Computed values

We ran r²SCAN on Cs3Rh6Bi2As4 [I4/mmm] and found that its ρ_calc is 7.45 g/cm3, its ΔE vs. competing phases is 20 meV atom⁻¹, its cohesive energy per atom is 3.97 eV atom⁻¹ and its density of states at the Fermi level is 0.34 per eV per atom.
We ran r²SCAN on GdNi5 [P6/mmm, No. 191] and found that its calculated Eg is 0.0 eV.
We ran r²SCAN on AgLa2O6Pa [P6_3/mmc, No. 194] and found that its formation enthalpy is -3.3 eV atom⁻¹.
We ran r²SCAN+rVV10 on B2BaOs2 [I4/mmm, No. 139] and found that its formation enthalpy is -0.2 eV atom⁻¹.
When Ga2Tc3Zr [P-3m1, No. 164] is calculated with r²SCAN, the formation enthalpy is -0.2 eV atom⁻¹.
When BaCo2O5Y [P4/mmm, No. 123] is calculated with r²SCAN+U, the ρ_calc is 6.22 g/cm3 and the density of states at the Fermi level is 0.10 per eV per atom.
We ran r²SCAN on CdF6MgNa2 [R3, No. 146] and found that its mean atomic volume is 13 A^3/atom.
When AuCsTe3U [Cmcm, No. 63] is calculated with r²SCAN+rVV10, the ρ_calc is 7.49 g/cm3, the ΔE vs. competing phases is -48 meV atom⁻¹ and the cohesive energy per atom is 3.98 eV atom⁻¹.
We ran GGA-PBE on GeSi2Sn [P-4m2, No. 115] ((001) biaxial strain, ε = -1%) and found that its energy difference ΔE with respect to the unstrained lattice is 1.918 meV atom⁻¹ and its average in-plane stress (tensile positive) is -1.197 GPa.
When I6VZr2 [R-3m, No. 166] is calculated with r²SCAN+rVV10, the largest local moment is 2.58 μB, the volume magnetization μ0M is 0.00 T and the magnetic energy difference ΔE = E_other − EFM (lowest-energy other order) is -54 meV per magnetic atom.
When Li2S3Si [Pna2_1, No. 33] is calculated with r²SCAN, the ρ_calc is 1.96 g/cm3, the ΔE vs. competing phases is -11 meV atom⁻¹ and the cohesive energy per atom is 3.99 eV atom⁻¹. As measured, Li2S3Si (equilibrium orthorhombic, Cmc21) has a density of 1.97 g/cm³ (calculated from lattice parameters).
We ran DD-r²SCANH with spin-orbit coupling on actinium(III) bromide (AcBr3) [P6_3/m, No. 176] and found that its DD-r²SCANH Eg(min. direct) − Eg(fundamental) is 0.00 eV.